Simulation summary

At the DFT-HSE06 level, In₂Ca₂SrAs₄ [P1, No. 1] (P1 ordering) (remark: doubtful: it includes the strain energy of another functional's geometry) shows an energy per atom referenced to the C2/m atomic arrangement of 7.144 meV per atom.